DFT results

CdSiN2 (R-3m, no. 166) by MACE-MPA-0 (machine-learned potential) → volume of the unit cell (hexagonal axes, 12 atoms) 193.0 Å³
zinc-blende CuCl (F-43m) by PET-MAD-S 1.6 (machine-learned potential) → unit cell volume (Z = 4) 153.0 Å³
Hf2AlN MAX phase by DFT-r2SCAN → conventional cell volume 124.8 Å³, number of atoms in the cell 8
AgCuS (Cmcm, no. 63) by DFT-HSE06 → conventional cell volume 230.6 Å³, number of formula units Z 4
CoAgCu3 (I4mm, no. 107) by DFT-PBEsol → unit cell volume (10 atoms) 122.8 Å³
Ba2TaSnO6 (P4/mmm, no. 123) by r2SCAN-L → unit cell volume (Z = 1) 146.3 Å³, volume per atom 14.63 Å³
Ti3Nb2Ru5 (P4/mmm, no. 123) by DFT-r2SCAN → conventional cell volume 149.2 Å³, number of atoms in the cell 10
PbSnS2 (Pmm2, no. 25) by CHGNet 0.3.0 (machine-learned potential) (remark: doubtful) → cell volume V 104.5 Å³, number of atoms in the cell 4